Calculated properties

| crystal | space group | case | functional | result |
|---|---|---|---|---|
| monoclinic Mg2K2TeO6 | C2/m, #12 | - | DFT-r2SCAN | computed Kane energy of the transition across the least direct gap 0.00 eV |
| rhombohedral SrNa4P2 | R-3m, #166 | - | r2SCAN+rVV10 | computed Kane energy of the transition across the least direct gap 3.36 eV |
| cubic antiperovskite Na3HTe | - | - | DFT-r2SCAN | computed Kane energy of the transition across the least direct gap 7.45 eV; computed height of the onset of absorption above the band gap 0.18 eV |
| orthorhombic calcium azide (Ca(N3)2) | Fddd, #70 | - | r2SCAN+rVV10 | computed Kane energy of the transition across the least direct gap 0.01 eV |
| orthorhombic tungsten oxytrichloride (WOCl3) | Imm2, #44 | - | r2SCAN+D4 | computed Kane energy of the transition across the least direct gap 0.01 eV |
| monoclinic As2P2S4 | C2/c, #15 | - | DFT-r2SCAN | computed Kane energy of the transition across the least direct gap 0.35 eV |
| tetragonal CoCa2H5 | I4mm, #107 | gap: HSE06, wavelength: 589, thickness: 500 | DFT-r2SCAN | computed Kane energy of the transition across the least direct gap 0.32 eV |
| monoclinic BaSi5PN9 | Cm, #8 | gap: G0W0, wavelength: 589, thickness: 500 | DFT-r2SCAN | computed Kane energy of the transition across the least direct gap 0.02 eV |
| monoclinic UBa2O2Cl2F4 | C2/m, #12 | - | DFT-r2SCAN | computed Kane energy of the transition across the least direct gap 0.00 eV |
| trigonal K3ICl4 | P-3m1, #164 | gap: HSE06, wavelength: 589, thickness: 500 | DFT-PBE | computed Kane energy of the transition across the least direct gap 0.00 eV |
| rhombohedral ZnLuPO | R-3m, #166 | - | DFT-r2SCAN | computed Kane energy of the transition across the least direct gap 0.01 eV; computed height of the onset of absorption above the band gap 1.10 eV |
| orthorhombic Rb2Ge2Se5 | Cmcm, #63 | - | r2SCAN+rVV10 | computed Kane energy of the transition across the least direct gap 0.00 eV |
| cubic BaCsAs | F-43m, #216 | - | r2SCAN+rVV10 | computed Kane energy of the transition across the least direct gap 0.18 eV |
| orthorhombic CdK2O2 | Pbcn, #60 | - | DFT-r2SCAN | computed Kane energy of the transition across the least direct gap 0.65 eV |
| trigonal Nb2AlScN4 | P-3m1, #164 | - | r2SCAN+rVV10 | computed Kane energy of the transition across the least direct gap 4.53 eV |
| rhombohedral InNaSe2 | R-3m, #166 | - | r2SCAN+rVV10 | computed Kane energy of the transition across the least direct gap 0.00 eV |
| double perovskite MoMgBa2O6 | - | gap: G0W0, wavelength: 589, thickness: 500 | DFT-r2SCAN | computed Kane energy of the transition across the least direct gap 0.00 eV |
| Ba2NiO3 | Immm | gap: HSE06, wavelength: 589, thickness: 500 | DFT-r2SCAN | computed Kane energy of the transition across the least direct gap 0.00 eV |
| MgIn2SnP4 | P-42m | - | r2SCAN+rVV10 | computed Kane energy of the transition across the least direct gap 2.52 eV; computed height of the onset of absorption above the band gap 0.15 eV |
| orthorhombic rubidium metatitanate (Rb2TiO3) | Cmcm, #63 | gap: HSE06, wavelength: 589, thickness: 500 | DFT-r2SCAN | computed Kane energy of the transition across the least direct gap 0.53 eV |
| monoclinic AsTeI | C2/m, #12 | - | r2SCAN+rVV10 | computed Kane energy of the transition across the least direct gap 0.00 eV |
| LaCuCdP2 | P3m1 | gap: HSE06, wavelength: 589, thickness: 500 | DFT-r2SCAN | computed Kane energy of the transition across the least direct gap 0.02 eV |
| Ba2PdO3 | Immm | - | DFT-r2SCAN | computed Kane energy of the transition across the least direct gap 0.00 eV; computed height of the onset of absorption above the band gap 1.59 eV |
| triclinic GaBr2O6Cl | P1, #1 | gap: HSE06, wavelength: 589, thickness: 500 | DFT-r2SCAN | computed Kane energy of the transition across the least direct gap 0.03 eV |